Calculated properties

We ran r²SCAN on amorphous Zr0.8Hf0.2O2 in contact with 4H-SiC (remark: a learned potential made the glass) and found that its insulator mass density ρ is 6.106 g/cc and its high-frequency dielectric constant of the insulator is 4.510.